Q: What does GFN1-xTB (tight binding) give for AlB7N4P4 [Pmm2, #25]?
A: The unit cell volume (16 atoms) is 203.0 Å³.